GeSc2Te4 (space group I-4m2) | r²SCAN+rVV10 | unit cell volume 403.6 Å³ | number of formula units Z 2
Li3MnFeO6 (space group C2) | r²SCAN+U | unit cell volume 197.8 Å³ | number of atoms in the cell 22
CoPd5CuGaS2 (space group I-4m2) | r2SCAN | unit cell volume 293.2 Å³ | number of formula units Z 2 | volume per atom 14.66 Å³
delafossite CuAlO2 (space group R-3m) | r2SCAN | unit cell volume (hexagonal axes, 12 atoms) 118.8 Å³ | volume per atom 9.896 Å³
BiSbTe3 (space group Cm) | PET-MAD-S 1.6+D3(BJ) (machine-learned potential) | unit cell volume 1020 Å³ | number of formula units Z 6
SrNi2Al9 (space group P6/mmm) | r2SCAN | unit cell volume (Z = 1) 210.0 Å³ | volume per atom 17.50 Å³
Ni2V5S10 (space group C2/m) | r2SCAN | unit cell volume 559.0 Å³ | number of atoms in the cell 34
Sn4RuP4 (space group P1) | SG4 | unit cell volume (Z = 1) 193.4 Å³
Ta3Mo (space group P2_1/m) | r2SCAN | unit cell volume (Z = 2) 138.7 Å³
K2PtP2 (space group Cmcm) | PBEsol | unit cell volume 515.7 Å³ | number of atoms in the cell 20
HfPd2Se6 (space group C2/m) | rVV10 | unit cell volume (Z = 2) 429.9 Å³
LaAu5 (space group F-43m) | LDA | unit cell volume (24 atoms) 460.5 Å³